First-principles data

Compound; Symmetry; Method; Result
ordered Ba₁.₅Sr₀.₅C₃; Pm, no. 6; r2SCAN+rVV10; cell volume V (10 atoms) 222.3 Å³
As₂B₄NP; Pmm2, no. 25; DFT-LDA; "cell volume V 117.4 Å³; number of atoms in the cell 8"
OsRe₂ZnZr₂; Cmcm, no. 63; r2SCAN meta-GGA; cell volume V (Z = 4) 404.6 Å³
In₂O₄Pd; Immm, no. 71; r2SCAN+rVV10; "cell volume V (Z = 2) 184.5 Å³; volume per atom 13.18 Å³"